{"compound": "rhombohedral Cd3S2Te2Zn", "space_group": "R3m", "method": "PBEsol", "volume of the conventional unit cell (hexagonal axes, 24 atoms) [Å³]": 664.3, "volume per atom [Å³]": 27.68}
{"compound": "orthorhombic CmP3O9", "space_group": "C2221", "method": "r2SCAN", "volume of the unit cell (52 atoms) [Å³]": 695.8}